- PbSi3C4 (Pmm2, No. 25): PBEsol conventional cell volume 95.54 Å³, number of formula units Z 1
- InB2N3 (Fmm2, No. 42): vdW-DF-cx conventional cell volume (Z = 4) 259.2 Å³, volume per atom 10.80 Å³
- Ba2InNbO6 (P4/mmm): PET-OMAD-S (machine-learned potential) conventional cell volume (Z = 1) 143.0 Å³
- CaLa4Sb5 (Immm): r2SCAN+rVV10 conventional cell volume 688.8 Å³, number of formula units Z 2, volume per atom 34.44 Å³
- C15 YRh2: HSEsol conventional cell volume 406.1 Å³, number of atoms in the cell 24
- Pt2ZrGa (Fm-3m): r²SCAN conventional cell volume 269.4 Å³, number of formula units Z 4
- ZrS2 (Fd-3m, No. 227): LDA conventional cell volume 1055 Å³, number of formula units Z 16
- Hg4STe2Se (Cm): PBEsol conventional cell volume 490.4 Å³, number of formula units Z 2
- CoGa2IO8 (Cmmm, No. 65): r²SCAN conventional cell volume 244.3 Å³, number of formula units Z 2
- SrAlSiN3 (Pmc2_1, No. 26): r²SCAN conventional cell volume 293.3 Å³, number of formula units Z 4
- ordered Sn0.5Si2.5C (P-42m, No. 111): r²SCAN conventional cell volume (8 atoms) 123.5 Å³, volume per atom 15.44 Å³
- GdNpTe4 (P4mm, No. 99): r²SCAN conventional cell volume 181.0 Å³, number of formula units Z 1, volume per atom 30.17 Å³
- NbNiCuAl (P6_3mc, No. 186): r²SCAN conventional cell volume 110.2 Å³, number of atoms in the cell 8
- Mo3S5Te (Cm, No. 8): r2SCAN+D3(BJ) conventional cell volume 347.5 Å³, number of atoms in the cell 18
- NaCl-type SnSe: optB88-vdW conventional cell volume (Z = 4) 230.7 Å³, volume per atom 28.84 Å³
- tetradymite (Bi2Te2S) (R-3m): PBEsol+D3(BJ) conventional cell volume (hexagonal axes, Z = 3) 442.3 Å³, volume per atom 29.49 Å³
- C9H14ClN3O3 (P2_1, No. 4): r2SCAN+rVV10 conventional cell volume 522.0 Å³, number of formula units Z 2, volume per atom 8.700 Å³
- MgSc2ZrN4 (I-42m): mBEEF conventional cell volume 231.0 Å³, number of formula units Z 2, volume per atom 14.44 Å³
- GaAl2Sb3 (P3m1, No. 156): PBEsol conventional cell volume (Z = 1) 174.6 Å³
- BaTaNO2 (P4/mmm, No. 123): PBE conventional cell volume 70.17 Å³, number of formula units Z 1
- Ni5Pt4Al7 (P-43m): PBE conventional cell volume 213.1 Å³, number of formula units Z 1
- In3Al5As3Sb5 (R3m, No. 160): PBEsol conventional cell volume (hexagonal axes) 1378 Å³, number of formula units Z 3, volume per atom 28.70 Å³
- MoRhCoCu (F-43m, No. 216): PBEsol (remark: not the ground state) conventional cell volume 203.6 Å³, number of formula units Z 4
- Cr3Si-type Nb3Sb: PET-OMAD-S (machine-learned potential) conventional cell volume (8 atoms) 143.8 Å³